{"compound": "YSc2AlN4", "space_group": "Pmmm", "method": "SevenNet-0 (machine-learned potential)", "unit cell volume [Å³]": 93.33, "number of formula units Z": 1}
{"compound": "VZnHgGa", "space_group": "#47", "method": "hybrid DFT (HSE06)", "conventional cell volume [Å³]": 62.91, "number of formula units Z": 1}
{"compound": "TeO3", "space_group": "P-421c", "method": "MACE-MPA-0+D3(BJ) (machine-learned potential)", "unit-cell volume (Z = 8) [Å³]": 403.6}
{"compound": "Ba3CdO4", "space_group": "#38", "method": "hybrid DFT (HSE06)", "cell volume V (Z = 2) [Å³]": 321.0, "volume per atom [Å³]": 20.07}
{"compound": "HfTi3N4Se2", "space_group": "#8", "method": "PET-OMat-S (machine-learned potential)", "conventional cell volume [Å³]": 272.8, "number of atoms in the cell": 20, "volume per atom [Å³]": 13.64}
{"compound": "Hf5Ga3", "space_group": "#193", "method": "r2SCAN+rVV10", "unit-cell volume (16 atoms) [Å³]": 308.6, "volume per atom [Å³]": 19.29}
{"compound": "Y3Te4", "space_group": "#55", "method": "r2SCAN+rVV10", "unit-cell volume (Z = 2) [Å³]": 468.6}
{"compound": "Mn5Co", "space_group": "#65", "method": "DFT (r2SCAN)", "volume of the conventional unit cell [Å³]": 163.2, "number of formula units Z": 2, "volume per atom [Å³]": 13.60}
{"compound": "Hf3Pt", "space_group": "#223", "method": "DFT (r2SCAN)", "conventional cell volume [Å³]": 154.8, "number of atoms in the cell": 8}
{"compound": "GeSnC2", "space_group": "#187", "method": "r2SCAN+rVV10", "unit cell volume [Å³]": 68.52, "number of atoms in the cell": 4, "volume per atom [Å³]": 17.13}
{"compound": "Cr3Re4", "space_group": "#139", "method": "DFT (r2SCAN)", "cell volume [Å³]": 186.2, "number of formula units Z": 2}
{"compound": "Ba2AuZn6Al", "space_group": "#12", "method": "DFT (r2SCAN)", "unit cell volume [Å³]": 459.2, "number of formula units Z": 2, "volume per atom [Å³]": 22.96}